{"formula": "TaZrSi2", "sg": "Pmmn", "xc": "DFT-PBEsol", "unit cell volume (8 atoms) [Å³]": 133.5, "volume per atom [Å³]": 16.69}
{"formula": "BaTiS3", "sg": "P4mm", "xc": "HISS", "unit cell volume (Z = 1) [Å³]": 111.3}
{"formula": "Ta2MoC3", "sg": "I4/mmm", "xc": "DFT-PBE", "unit cell volume (Z = 2) [Å³]": 131.7}
{"formula": "Ag2SiTe3", "sg": "Cmc21", "xc": "PET-OMat-S (machine-learned potential)", "unit cell volume [Å³]": 751.0, "number of atoms in the cell": 24}
{"formula": "GeSi3", "sg": "P-4m2", "xc": "PET-OMat-S (machine-learned potential)", "unit cell volume [Å³]": 169.1, "number of formula units Z": 2, "volume per atom [Å³]": 21.14}
{"formula": "Nb3Ta5Sc", "sg": "Imm2", "xc": "DFT-HSE06", "unit cell volume [Å³]": 335.5, "number of formula units Z": 2}
{"formula": "Ag2SrAs2", "sg": "P4/nmm", "xc": "DFT-PBEsol", "unit cell volume [Å³]": 214.9, "number of formula units Z": 2}
{"formula": "MoSrBa2O6", "sg": "P2_1/c", "xc": "r²SCANh", "unit cell volume (Z = 2) [Å³]": 313.4, "volume per atom [Å³]": 15.67}
{"formula": "In5CuSr", "sg": "P4/nmm", "xc": "DFT-r2SCAN", "unit cell volume (Z = 2) [Å³]": 356.9}
{"formula": "SnNi2La2SiP2", "sg": "P4mm", "xc": "WC", "unit cell volume [Å³]": 162.9, "number of formula units Z": 1}
{"formula": "HgRb2O2", "sg": "I4/mmm", "xc": "DFT (LDA)", "unit cell volume [Å³]": 226.9, "number of atoms in the cell": 10, "volume per atom [Å³]": 22.69}
{"formula": "Y6As2PTe3", "sg": "C2/m", "xc": "r²SCAN+rVV10", "unit cell volume (Z = 2) [Å³]": 632.4, "volume per atom [Å³]": 26.35}
{"formula": "TiPaI6", "sg": "P-31m", "xc": "r²SCAN+U+rVV10", "unit cell volume (8 atoms) [Å³]": 331.0}
{"formula": "CsWO6As", "sg": "Fddd", "xc": "PBE0", "unit cell volume [Å³]": 2434, "number of atoms in the cell": 144}
{"formula": "In5P4Sb", "sg": "Cm", "xc": "DFT-r2SCAN", "unit cell volume [Å³]": 548.5, "number of atoms in the cell": 20}
{"formula": "Sr2HfTiO6", "sg": "Pmm2", "xc": "DFT-r2SCAN", "unit cell volume [Å³]": 130.2, "number of atoms in the cell": 10}